{"formula": "Zr3Nb2N6", "sg": "C2/m", "xc": "r2SCAN", "volume of the conventional unit cell [Å³]": 265.5, "number of atoms in the cell": 22, "volume per atom [Å³]": 12.07}
{"formula": "Ba2CdTe", "sg": "Fm-3m", "xc": "r2SCAN+rVV10", "volume of the conventional unit cell [Å³]": 583.7, "number of atoms in the cell": 16}
{"formula": "trigonal NaAlTe2", "sg": "P-3m1", "xc": "r2SCAN", "volume of the conventional unit cell [Å³]": 108.1, "number of formula units Z": 1}
{"formula": "orthorhombic Al4P3As", "sg": "Amm2", "xc": "r2SCAN", "volume of the conventional unit cell [Å³]": 336.8, "number of formula units Z": 2}
{"formula": "monoclinic Sr3Ca3GeO8", "sg": "C2/m", "xc": "rigid-ion Morse (force field)", "volume of the conventional unit cell [Å³]": 463.0, "number of atoms in the cell": 30}
{"formula": "orthorhombic BaLa2Zn2", "sg": "Cmmm", "xc": "HSE12s", "volume of the conventional unit cell [Å³]": 347.3, "number of atoms in the cell": 10}
{"formula": "tetragonal La2PtIn5Ga5", "sg": "I-4m2", "xc": "r2SCAN", "volume of the conventional unit cell [Å³]": 612.9, "number of atoms in the cell": 26}
{"formula": "monoclinic In6NSb5", "sg": "Pm", "xc": "PBEsol", "volume of the conventional unit cell (12 atoms) [Å³]": 367.6, "volume per atom [Å³]": 30.63}
{"formula": "rhombohedral CaLaS2", "sg": "R-3m", "xc": "OFR2", "volume of the conventional unit cell (hexagonal axes) [Å³]": 282.2, "number of formula units Z": 3}
{"formula": "rhombohedral Cs3BiF6", "sg": "R-3", "xc": "r2SCAN", "volume of the conventional unit cell (hexagonal axes, 60 atoms) [Å³]": 1628}
{"formula": "Ru5Ge", "sg": "P2/m", "xc": "r2SCAN", "volume of the conventional unit cell [Å³]": 82.66, "number of formula units Z": 1}
{"formula": "trigonal Mg2ZnP2", "sg": "P3m1", "xc": "r2SCAN+rVV10", "volume of the conventional unit cell (Z = 1) [Å³]": 90.70, "volume per atom [Å³]": 18.14}
{"formula": "triclinic Cd3Sb2O8", "sg": "P-1", "xc": "r2SCAN", "volume of the conventional unit cell (26 atoms) [Å³]": 337.7}
{"formula": "monoclinic Sr2TlTaO6", "sg": "C2/m", "xc": "PBEsol", "volume of the conventional unit cell (20 atoms) [Å³]": 279.1, "volume per atom [Å³]": 13.96}
{"formula": "orthorhombic Y4Sb3Bi", "sg": "Cmmm", "xc": "PET-OMat-S (machine-learned potential)", "volume of the conventional unit cell (16 atoms) [Å³]": 485.8}
{"formula": "monoclinic VTeSe", "sg": "P2/m", "xc": "rVV10", "volume of the conventional unit cell (6 atoms) [Å³]": 142.2, "volume per atom [Å³]": 23.70}
{"formula": "alpha-FeP4", "xc": "r2SCAN", "volume of the conventional unit cell (Z = 6) [Å³]": 432.0, "volume per atom [Å³]": 14.40}
{"formula": "tetragonal SmOI", "sg": "P4/nmm", "xc": "r2SCAN", "volume of the conventional unit cell (6 atoms) [Å³]": 154.8, "volume per atom [Å³]": 25.80}
{"formula": "monoclinic NiIrAsSe3", "sg": "Pc", "xc": "r2SCAN", "volume of the conventional unit cell (12 atoms) [Å³]": 216.1}
{"formula": "monoclinic SnSi5C6", "sg": "Pm", "xc": "GFN1-xTB (tight binding)", "volume of the conventional unit cell (Z = 1) [Å³]": 138.5, "volume per atom [Å³]": 11.54}
{"formula": "Hf5Ir4Pd", "sg": "P4/mmm", "xc": "optPBE-vdW", "volume of the conventional unit cell (Z = 1) [Å³]": 177.9}
{"formula": "Ag2MoO4", "sg": "Fd-3m", "xc": "r2SCAN", "volume of the conventional unit cell [Å³]": 803.6, "number of formula units Z": 8}
{"formula": "Hg3ZnTe4", "sg": "Amm2", "xc": "Stillinger-Weber (force field)", "volume of the conventional unit cell [Å³]": 516.5, "number of atoms in the cell": 16}
{"formula": "Sb3As5", "sg": "R3m", "xc": "SevenNet-l3i5 (machine-learned potential)", "volume of the conventional unit cell (hexagonal axes) [Å³]": 627.1, "number of formula units Z": 3, "volume per atom [Å³]": 26.13}